First-principles data

HISS run on Y2MnZn4Ga3 in P-4m2 (remark: another spin order may be lower) finished: total magnetic moment per formula unit = 4.26 μ_B
DFT (PBEsol) run on FeZr₂Ga₂ in P4/mbm (remark: another spin order may be lower) finished: total magnetic moment per formula unit = 1.17 μB
r2SCAN meta-GGA run on CoRhGe2 in Pmc21 finished: total magnetic moment per formula unit = 0.00 μB
SOGGA run on Rh₄Co₄Hg₄AlGa₃ in P4̄3m (remark: another spin order may be lower) finished: total spin moment = 0.85 μB per formula unit
HSE06 hybrid DFT run on Ba₂AcTaO₆ in R3 finished: total spin moment = 0.00 μB per formula unit
r2SCAN+rVV10 run on CsSiB₂ in I4/mmm finished: total magnetic moment per formula unit = 0.00 μB
r2SCAN meta-GGA run on FeCoNb₂O₈ in Cm (remark: another spin order may be lower) finished: net magnetic moment = 1.00 μB per formula unit
r2SCAN+rVV10 run on K₃Li₂Bi₄ in I4/mmm finished: net magnetic moment = 0.00 μB per formula unit
DFT (PBEsol) run on CoPd₃Fe₃ in R3m (remark: another spin order may be lower) finished: net moment = 11.02 μB/formula unit
MS2 run on Fe₂Ni₃Ge in P3̄m1 (remark: doubtful: the cells may differ in a second way, such as a distortion that only some of them made, so their differences needn't come from the stated change; another spin order may be lower) finished: magnetic moment = 7.00 μB/formula unit
r2SCAN meta-GGA run on Mg₂CoIr₅B₂ in P4/mbm finished: net moment per formula unit = 0.00 μB
r2SCAN meta-GGA run on monoclinic LaVO₄ finished: total magnetic moment = 0.00 μB/formula unit